Simulation summary

At the r2SCAN-L level, Ag2RhF8 (#12) (remark: other calculations of this phase find no net moment) shows a total spin moment of 2.06 μB per formula unit.
According to DFT-r2SCAN, V6InSe8 (#147) has a total spin moment of 0.00 μB per formula unit.
According to r2SCAN+rVV10, scheelite NbLuO4 (#88) has a total spin moment of 0.00 μB per formula unit.
At the DFT-r2SCAN level, Al6Fe3MoSi2 (#166) shows a total spin moment of 0.00 μB per formula unit.
According to DFT-PBE, Ni2GdB2C (#139) has a total spin moment of 7.03 μB per formula unit.
According to DFT-r2SCAN, Ga5La3O12 (#230) has a total spin moment of 0.00 μB per formula unit.
At the r2SCAN+rVV10 level, D022 VAl3 (I4/mmm) shows a total spin moment of 0.00 μB per formula unit.
At the DFT-r2SCAN level, InAsTe3 (#8) shows a total spin moment of 0.00 μB per formula unit.
At the DFT-r2SCAN level, Sn2Sc9N8 (#164) shows a total spin moment of 0.00 μB per formula unit.
At the r2SCAN+U+rVV10 level, LiVO5P (#1) (remark: the magnetic order is undecided) shows a total spin moment of 0.00 μB per formula unit.
According to optB88-vdW+U, AlCrS3 (#36) has a total spin moment of 3.0 μB per formula unit.
According to DFT-r2SCAN, hexagonal Laves phase Cr2Hf has a total spin moment of 0.00 μB per formula unit.
According to DFT (LDA), Sc2BiTiO6 (#155) has a total spin moment of 0.21 μB per formula unit.
According to r2SCAN+rVV10, SnZnY (#194) has a total spin moment of 0.00 μB per formula unit.
According to B3LYP, Os2Sc (#194) has a total spin moment of 0.47 μB per formula unit.
According to DFT-r2SCAN, Ru4SrCsAs4 (#123) has a total spin moment of 0.00 μB per formula unit.